{"compound": "Li3TlTiS4 (lithium thallium titanium sulfide)", "space_group": "P-43m, #215", "system": "Mg on the Li site (Mg_Li)", "method": "r²SCAN+rVV10 with HSE06 band edges", "zero-phonon transition energy for hole capture by the q = 0 defect [eV]": 2.77, "lattice reorganization energy λ (h⁺ capture, initial q = 0) [eV]": 0.26, "average phonon energy for hole capture in charge state 0 [meV]": 45, "lower-bound estimate of the Huang–Rhys parameter S for hole trapping in charge state 0": 5.9, "classical barrier ΔEb for non-radiative hole capture in the 0 charge state [eV]": 6.01, "luminescence band maximum for radiative capture of a hole by the defect with charge 0 [eV]": 2.51}
{"compound": "La4SnBiO (lanthanum tin bismuth oxide)", "space_group": "Cmcm, #63", "method": "r²SCAN+rVV10", "elastic shear modulus [GPa]": 31.3, "modulus of elasticity in tension [GPa]": 79.7, "Poisson ratio": 0.28, "calculated density [g/cm3]": 7.19, "hydrostatic bulk modulus [GPa]": 59.0, "elastic anisotropy index Aᵁ": 0.27}
{"compound": "SrCd2H6 (strontium cadmium hydride)", "space_group": "P-31m, #162", "method": "r2SCAN", "hole effective mass mh* harmonically averaged over directions [m₀]": 0.487, "frequency of the highest optical mode at Γ in the computed cell [cm⁻¹]": 1299}
{"compound": "Ca2Pt4Ga3Sn intermetallic", "space_group": "P-4m2, #115", "method": "r2SCAN", "L*": 85, "CIELAB a*": -3, "CIE b*": 11, "chroma C*": 12}